With PBE+U, we obtain for orthorhombic LiPCrO4 (Pnma, no. 62) a total magnetic moment of 0.00 μB per formula unit.

With PBE, we obtain for trigonal Li2Ca6N9 (P-3m1, no. 164) a net magnetic moment per formula unit of 0.00 μB.

Calculations on monoclinic Sc3InS6 (C2/c, no. 15) with r2SCAN+rVV10 yield a total magnetic moment per formula unit of 0.00 μB.

With r2SCAN+rVV10, we obtain for orthorhombic CaSn4Te5 (Imm2, no. 44) a net moment of 0.00 μB/formula unit.

Calculations on monoclinic ScTh2PSe4 (C2/c, no. 15) with r2SCAN+rVV10 yield a total magnetic moment per formula unit of 0.00 μB.

With r2SCAN, we obtain for trigonal LuGaAlSi2 (P3m1, no. 156) a total magnetic moment per formula unit of 0.00 μB.

With r2SCAN, we obtain for HgMn(SCN)4 (I-4) a net moment of 0.00 μB/formula unit.

With r2SCAN+rVV10, we obtain for MnP-type FeS (Pnma, no. 62) a net moment of 0.00 μB per formula unit.